Calculated properties

With r2SCAN+SOC, we obtain for holes in NdPdAs [P63/mmc] (remark: The undoped crystal's own electrons and holes change the coefficient by 10 μV/K or more up to 10²⁰ per cm³ at 300 K, up to 10²¹ at 600 K and up to 10²¹ at 900 K, and the second set's often at heavier doping and lower temperature too. Those values, of which some even have their sign reversed, hang on the overlap, and on giving electrons and holes the same relaxation time. r2SCAN can close a real gap. In the DFT code and without spin-orbit coupling, HSE06 gives these bands no gap) a S (300 K, doping 1e+18 cm⁻³) of -8 μV K⁻¹, a S (300 K, doping 1e+19 cm⁻³) of -7 μV K⁻¹, a S (300 K, doping 1e+20 cm⁻³) of -6 μV K⁻¹ and a S (300 K, doping 1e+21 cm⁻³) of 10 μV K⁻¹. With HSE06+SOC, we obtain for SrYAgTe2Se [Cmcm, orthorhombic] an undoped thermopower at 900 K with ∇T along a of -124 μV K⁻¹, an intrinsic b-axis thermopower at 900 K of 192 μV K⁻¹ and a thermopower S (undoped, c direction, 900 K) of -81 μV K⁻¹.